Simulation summary

Bi1 Ca2 I1 [R$\bar{3}$m, rhombohedral] / PBEsol / S at 298.15 K: 186.80 J/(mol K)